DFT results

We ran r²SCAN+rVV10 on Ba₂Pd₂Bi₃ (Cmcm, no. 63) and found that its energy above hull is 98 meV/atom, its cohesive energy is 3.72 eV/atom, its states at Fermi level is 0.37 per eV per atom, its unenhanced Sommerfeld coefficient is 6.09 mJ/(mol K²), its density is 8.98 g/cm³ and its formation energy with spin-orbit coupling is -0.703 eV/atom.
We ran DFT (r2SCAN) on Sr₃Au₉Sn₂ (Immm, no. 71) and found that its energy above hull is 30 meV/atom, its cohesive energy is 3.61 eV/atom, its states at Fermi level is 0.29 per eV per atom, its unenhanced Sommerfeld coefficient is 9.7 mJ/(mol K²), its density is 11.68 g/cm³ and its formation energy with spin-orbit coupling is -0.555 eV/atom.
When Cu2Au3Ga (Cmmm) is calculated with DFT (r2SCAN), the energy above hull is 43 meV/atom, the cohesive energy is 3.55 eV/atom, the states at Fermi level is 0.29 per eV per atom, the unenhanced Sommerfeld coefficient is 4.08 mJ/(mol K²), the density is 14.39 g/cm³ and the formation energy with spin-orbit coupling is -0.075 eV/atom.
We ran DFT (r2SCAN) on Ni2Pd5Al (Pbam) and found that its energy above hull is 44 meV/atom, its cohesive energy is 4.48 eV/atom, its states at Fermi level is 0.56 per eV per atom, its unenhanced Sommerfeld coefficient is 10.56 mJ/(mol K²) and its density is 10.19 g/cm³.
We ran DFT (r2SCAN) on BaCr₂P₂ (I4/mmm, no. 139) and found that its energy above hull is 0.0 meV/atom, its cohesive energy is 4.00 eV/atom, its states at Fermi level is 0.52 per eV per atom, its unenhanced Sommerfeld coefficient is 6.15 mJ/(mol K²) and its density is 4.90 g/cm³.
We ran DFT (r2SCAN) on Ho₂Sc₂BCl₅ (C2/m, no. 12) and found that its energy above hull is 6 meV/atom, its states at Fermi level is 0.36 per eV per atom, its unenhanced Sommerfeld coefficient is 8.4 mJ/(mol K²) and its density is 4.44 g/cm³.
When AgMn₂Se₄ (P2/m, no. 10) is calculated with DFT (r2SCAN), the energy above hull is 21 meV/atom, the cohesive energy is 3.35 eV/atom, the states at Fermi level is 0.31 per eV per atom, the unenhanced Sommerfeld coefficient is 5.11 mJ/(mol K²) and the density is 5.81 g/cm³.
We ran r²SCAN+rVV10 on Tl₃Pu₂SnTe₆ (C2/m, no. 12) and found that its energy above hull is 18 meV/atom, its cohesive energy is 3.53 eV/atom, its states at Fermi level is 0.30 per eV per atom, its unenhanced Sommerfeld coefficient is 8.4 mJ/(mol K²), its density is 7.88 g/cm³ and its formation energy with spin-orbit coupling is -0.745 eV/atom.